* ScPd4Sb (space group #12): r2SCAN meta-GGA convex hull distance ΔE_hull 71 meV per atom, cohesive energy 4.52 eV atom⁻¹, density of states at the Fermi level 0.37 per eV per atom, bare linear specific-heat coefficient γ_b 5.28 mJ/(mol K²), mass per unit volume 9.91 g cm⁻³, formation energy with SOC -0.688 eV atom⁻¹
* CaGa2As2 (space group #166): GGA-PBEsol entropy (298.15 K) 173.30 J/(mol K)
* osmium diantimonide (OsSb2) (space group #58), element: Sb: r2SCAN+rVV10, harmonic, at constant volume lattice specific heat at 298 K in the harmonic approximation (r2SCAN) 71.1 J/(mol K)
* SrLaPt2 (space group P4/mmm): r2SCAN meta-GGA convex hull distance ΔE_hull 62 meV per atom, cohesive energy 5.32 eV atom⁻¹, density of states at the Fermi level 0.40 per eV per atom, bare linear specific-heat coefficient γ_b 3.80 mJ/(mol K²), mass per unit volume 10.37 g cm⁻³, formation energy with SOC -0.988 eV atom⁻¹
* sodium iron phosphate (NaFePO4) (space group #62): r2SCAN+U phonon contribution to the entropy (T = 50 K) 6.3 J/(mol K), phonon contribution to the entropy (T = 100 K) 29.4 J/(mol K), phonon contribution to the entropy (T = 200 K) 81.2 J/(mol K), phonon contribution to the entropy (T = 298 K) 124.6 J/(mol K), phonon contribution to the entropy (T = 600 K) 222.6 J/(mol K), phonon contribution to the entropy (T = 1000 K) 305.2 J/(mol K)
* ZrNb4Mo (space group #12): r2SCAN meta-GGA convex hull distance ΔE_hull 58 meV per atom, cohesive energy 6.17 eV atom⁻¹, density of states at the Fermi level 1.19 per eV per atom, bare linear specific-heat coefficient γ_b 16.80 mJ/(mol K²), mass per unit volume 8.46 g cm⁻³
* SrNi2In3 (space group #63): r2SCAN meta-GGA convex hull distance ΔE_hull 77 meV per atom, cohesive energy 3.36 eV atom⁻¹, density of states at the Fermi level 0.57 per eV per atom, bare linear specific-heat coefficient γ_b 8.10 mJ/(mol K²), mass per unit volume 7.18 g cm⁻³
* Sc2Ni2Zn (space group #71), -2.25% biaxial strain parallel to (010): PBEsol+DMFT Sommerfeld coefficient γ 8.435 mJ/(mol K²)
* Sr5Bi2O2 (space group #123): r2SCAN+rVV10 phonon contribution to the entropy (T = 50 K) 57.6 J/(mol K), phonon contribution to the entropy (T = 100 K) 146.7 J/(mol K), phonon contribution to the entropy (T = 200 K) 272.7 J/(mol K), phonon contribution to the entropy (T = 298 K) 355.5 J/(mol K), phonon contribution to the entropy (T = 600 K) 507.6 J/(mol K), phonon contribution to the entropy (T = 1000 K) 621.0 J/(mol K)
* MgFeF5 (space group #14): r2SCAN+U Cv (T = 50 K) 23.1 J/(mol K), Cv (T = 100 K) 65.8 J/(mol K), Cv (T = 200 K) 119.7 J/(mol K), Cv (T = 298 K) 143.5 J/(mol K), Cv (T = 600 K) 165.2 J/(mol K), Cv (T = 1000 K) 171.5 J/(mol K)
* NbIrCu4 (space group #216): PBEsol+DMFT Sommerfeld coefficient γ 2.400 mJ/(mol K²)
* CoNi2Al (space group #166): PBEsol+DMFT Sommerfeld coefficient γ 37.356 mJ/(mol K²)